PET-OMat-S (machine-learned potential) gives Cd$_3$Pb$_3$S$_2$Te$_4$ in P4mm, No. 99 a unit-cell volume of 363.6 Å³ and a number of atoms in the cell of 12.
GGA-PBEsol predicts that F$_6$OsRb in R-3m, No. 166 has a unit-cell volume (hexagonal axes) of 405.9 Å³ and a number of formula units Z of 3.
r²SCAN gives AgZnPdF6 in C2/c a unit-cell volume of 506.5 Å³ and a number of atoms in the cell of 36.
HSE predicts that CdSSe$_4$Zn$_4$ in I-4, No. 82 has a unit-cell volume of 469.8 Å³ and a number of formula units Z of 2.
BLYP predicts that Y3Sc2Al3O12 in Ia-3d has a unit-cell volume of 1965 Å³ and a number of atoms in the cell of 160.
PBE+D3(BJ) gives Br$_3$IMg$_2$ in P3m1, No. 156 a unit-cell volume of 168.6 Å³ and a number of formula units Z of 1.
GGA-PBE gives S$_4$TiZr in P4/nbm, No. 125 a unit-cell volume (12 atoms) of 237.9 Å³.
HISS predicts that MoSi$_4$Zr$_5$ in P4/m, No. 83 has a unit-cell volume of 176.7 Å³ and a number of atoms in the cell of 10.